1. ScGeNbN4 (P41): a learned potential, harmonic, at constant volume, without any electrons' part, on a structure that the potential relaxed and DFT didn't harmonic heat capacity at 298 K by a learned potential 123.2 J/(mol K)
2. W3MoCu2Co10 (P4/mmm), at 5 GPa: PBEsol+DMFT electronic heat capacity coefficient γ 53.26 mJ/(mol K²)